crystal	symmetry	system	theory	result
Pu$_2$CuLiO$_8$	Cmmm	-	r2SCAN+U	2p orbital population per O atom (occupied states) 4.5; mean energy of the filled oxygen 2p states measured from the Fermi level -3.10 eV
MgZnS$_2$O$_8$	P2$_1$/c	-	r²SCAN	elastic stiffness constant C$_{44}$ 48.9 GPa; elastic stiffness constant C$_{55}$ 36.1 GPa; elastic stiffness constant C$_{66}$ 50.9 GPa; elastic stiffness constant C$_{15}$ -12.3 GPa; elastic stiffness constant C$_{25}$ -1.8 GPa; elastic stiffness constant C$_{35}$ -11.4 GPa
UScSr$_2$O$_6$	P2$_1$/c	-	r2SCAN+U	energy separation to the next valence band of the same spin 0.00 eV; energy offset to the valence-band maximum of the other spin channel 1.29 eV
VInMgO$_4$	C2/m	-	HSE06	size of the largest magnetic moment inside any vanadium atomic sphere 1.58 μ_B
Fe$_2$MnGeH	P4/mmm	-	r²SCAN	mean atomic volume 10 Å^3/atom
RuPtCuAl	Pmmm	-	r²SCAN	frequency of the lowest Γ-point optical mode (negative values denote imaginary frequencies) 98.32 cm-1
Naples yellow	C2/m	in the Ca$_2$Sb$_2$O$_7$ lattice	HSE06	frequency of the lowest Γ-point optical mode (negative values denote imaginary frequencies) -110.5 cm-1
La3AsO6	Cmc21	-	r²SCAN	main component V$_{zz}$ of the EFG tensor at As -24.2 ×10²¹ V/m²; EFG asymmetry parameter η at the As site 0.00; As NQCC (absolute value) 182 MHz; frequency of the uppermost As NQR line 90.8 MHz